Calculated properties

formula  space group  case  theory  remark  result
HgZnTe2  I-42d  electrons  HSE06 + spin-orbit coupling  -  Seebeck coefficient at 600 K (doping 1e+18 per cm³) -247 μV/K; Seebeck coefficient at 600 K (doping 1e+19 per cm³) -97 μV/K
BaBi2O4  R-3m  -  PBEsol  -  mean electron mass 2.02 electron masses
As2 Ga2 Sr1 (210)  P2/m, monoclinic  -  RPBE  -  adsorption energy of C by RPBE 4.38 eV
Y6In2BO  Fm-3m  -  r2SCAN  -  states at the Fermi level per eV per atom of its element (Y 4d) 0.54; states at the Fermi level per eV per atom of its element (In 5s) 0.001; states at the Fermi level per eV per atom of its element (In 5p) 0.018; states at the Fermi level per eV per atom of its element (B 2p) 0.039; states at the Fermi level per eV per atom of its element (O 2p) 0.019
Bi2 I1 Nd1 O4  P4/mmm, tetragonal  p-type carriers  HSE06  -  Seebeck coefficient at 600 K (doping 1e+18 per cm³) 680 μV/K; Seebeck coefficient at 600 K (doping 1e+19 per cm³) 481 μV/K; Seebeck coefficient at 600 K (doping 1e+20 per cm³) 285 μV/K; Seebeck coefficient at 600 K (doping 1e+21 per cm³) 113 μV/K
Pt2 Si2 Zn1  C2/m, monoclinic  substitutional Ge impurity at the Si site (Ge_Si), 12.5% Ge substitution  r2SCAN+SOC  -  density of states within about 0.4 eV of the Fermi level 0.257 states/eV per atom
Al1 La3 S7 Zn1  P6₃, hexagonal  substitutional N impurity at the S site (N_S), 2b site (1/3, 2/3, 0.78), under the growth conditions most favorable for the defect  r2SCAN with HSE06 band edges  -  formation energy with Fermi level at valence band top (charge +3) 2.54 eV; formation energy with Fermi level at valence band top (charge +2) 3.10 eV; formation energy with Fermi level at valence band top (charge +1) 4.10 eV; formation energy with Fermi level at valence band top (charge 0) 3.59 eV; formation energy with Fermi level at valence band top (charge -1) 4.08 eV
Ca2 La1 Mo1 O6  P1̄, triclinic  -  r2SCAN+U  -  bulk modulus 122 GPa
Fe1 Pt3 V12  Pmmm, orthorhombic  -  r2SCAN  -  mean Bader basin volume (V) 11.0 Å³; mean Bader basin volume (Fe) 16.5 Å³; mean Bader basin volume (Pt) 22.3 Å³
Co4 Ge12 In1 La7  P4/m, tetragonal  -  r2SCAN  -  nearest neighbours (Co–Ge) 2.41 Å; nearest neighbours (La–Ge) 3.07 Å; nearest neighbours (In–Ge) 3.13 Å
CuAu8In2  Immm  -  r2SCAN  -  states at Fermi level with spin-orbit coupling 0.33 per eV per atom
H4 O3 Zn3 (010)  Imm2, orthorhombic  -  r2SCAN  -  surface energy 0.16 J/m²
LiFePb2O6  R3  -  LDA  -  density of states within about 0.4 eV of the Fermi level 0.323 states/eV per atom; spin polarisation near the Fermi level -66.31 %; largest spin moment on one atom 1.340 μB
La1 Rh1 Si1  P2₁3, cubic  -  r2SCAN  -  plasma frequency 2.23 eV; rms Fermi velocity 3.71 ×10⁵ m/s; resistivity times mean free path 37.9 ×10⁻¹⁶ Ω m²
Ag1 O8 Te2 Y1  I4̄, tetragonal  T/K = 600  r2SCAN  -  median free path (heat carriers) 5.8 nm; median speed (heat carriers) 2.2 km/s; median lifetime (heat carriers) 2.3 ps
Fe3 Ge1  Pm3̄m, cubic  -  r2SCAN  without LO-TO splitting  top optical phonon 300 cm⁻¹
Ag1 Au1 Bi1  P4/nmm, tetragonal  -  r2SCAN  -  permittivity at 633 nm (ε1) -18; permittivity at 633 nm (ε2) 14
amorphous O₆₆.₆₇Si₃₃.₃₃  -  substitutional Te impurity at the Si site (Te_Si)  HSE06  this method missed its lab check; a learned potential made the glass; HSE06 spreads holes too much in silica  standard deviation over sites of the vertical level above valence band (charge +2 to +1) 1.15 eV; standard deviation over sites of the vertical level above valence band (charge +1 to 0) 0.30 eV; standard deviation over sites of the vertical level above valence band (charge 0 to +1) 0.26 eV; standard deviation over sites of the vertical level above valence band (charge -1 to 0) 0.80 eV
Cd1 Cu2 Se3 Sn1 Te1  Cm, monoclinic  -  HSE06  -  calculated band gap 0.58 eV
Au1 Ba6 In1  R3̄, rhombohedral  -  r2SCAN  -  bulk modulus 11 GPa
MnFe3  Fm-3m  -  r2SCAN  -  density 7.37 g/cm³; energy above competing phases 119 meV/atom; cohesive energy 4.19 eV/atom; states at Fermi level 0.85 per eV per atom
Al4 Sc1 Y5  P4/mmm, tetragonal  -  HSE12  -  calculated band gap 0.00 eV
Ni1 O6 V2  P2₁/c, monoclinic  -  HSE06, on the structure from r2SCAN+U, of the electrons alone, at long wavelengths  -  refractive index 2.430; birefringence 0.389
MgHgBr4  R-3m  -  r2SCAN+rVV10  -  energy above hull 18 meV/atom; cohesive energy 2.52 eV/atom; density 5.37 g/cm³; formation energy with spin-orbit coupling -1.102 eV/atom